Computed values

We ran DFT (r2SCAN) on BaMgTiSe4 in P4/nbm and found that its lowest optical phonon at the zone centre (negative if imaginary) is 32.10 cm⁻¹, its mean electronic relative permittivity is 4.702, its long-wavelength refractive index (mean over directions) is 2.168 and its birefringence (extraordinary less ordinary index) is -0.028.
When Cd3Hg2S3Se2 in No. 160 is calculated with DFT (PBEsol), the lowest optical phonon at the zone centre (negative if imaginary) is 18.23 cm⁻¹ and the lattice thermal conductivity across the c axis at 300 K is 1.951 W/(m K).